Simulation summary

At the HSE06 hybrid DFT level, an ultrathin sheet of Sn3S4Se2 shows a calculated E_g (direct) of 1.784 eV.
According to PBEsol+U, MgZnO2 (P-6m2) (-2% biaxial strain in the (0001) plane) has a m_h* (harmonic average over directions) of 1.088 mₑ, a strain energy E_s of 7.924 meV atom⁻¹ and an average in-plane normal stress (+ tensile, − compressive) of -5.933 GPa.